DFT results

| Crystal | Space group | Method | Energy above hull [meV/atom] | Cohesive energy [eV/atom] | States at Fermi level [per eV per atom] | Unenhanced Sommerfeld coefficient [mJ/(mol K²)] | Density [g/cm³] |
|---|---|---|---|---|---|---|---|
| PdAsS | P213 | DFT (r2SCAN) | 0.0 | 3.72 | 0.48 | 3.39 | 6.59 |